DFT results

monoclinic La2Ni2I (space group C2) by DFT-r2SCAN => formation energy -0.8 eV/atom
InS (space group C2/m) by r2SCAN+rVV10 => elastic constant (C11) 147 GPa, elastic constant (C12) 38.9 GPa, elastic constant (C13) 35.5 GPa, elastic constant (C22) 89.8 GPa, elastic constant (C23) 17.4 GPa, elastic constant (C33) 28.0 GPa
monoclinic Ca2VN3 (space group C2/c), evaluated at temperature T = 600 K by DFT-r2SCAN => frequency below which heat is carried in 100 nm grains (50%) 93 cm-1, frequency below which heat is carried in 100 nm grains (90%) 397 cm-1
orthorhombic YCr2C2 (space group Fddd) by DFT-r2SCAN => field gradient Vzz (Y) -7.50 ×10²¹ V/m², field gradient's asymmetry (Y) 0.23, field gradient Vzz (Cr) 1.94 ×10²¹ V/m², field gradient's asymmetry (Cr) 0.91, quadrupole coupling size (Cr) 7.03 MHz, highest NQR line (Cr) 3.97 MHz
PdCuIn4 (space group I422) by DFT-PBEsol => volume 19 Å³/atom
orthorhombic Ti5Co2Zn4 (space group Pbam) by DFT-r2SCAN => volume 14 Å³/atom
cubic ZnAg (space group Fd-3m) by r2SCAN+SOC => density of states within about 0.4 eV of the Fermi level 0.252 states/eV per atom
triclinic Sr3Ge2B6O16 (space group P-1), substitutional F impurity at the O site, 2i site at (0.19, 0.32, 0.99) by r2SCAN with HSE06 band edges => zero phonon line (hole capture at charge -1) 4.28 eV, relaxation energy (hole capture at charge -1) 2.08 eV, mean phonon energy (hole capture at charge -1) 98 meV, lower bound on the Huang Rhys factor (hole capture at charge -1) 21.3, classical barrier to nonradiative capture (hole capture at charge -1) 0.58 eV, emission peak if radiative (hole capture at charge -1) 2.20 eV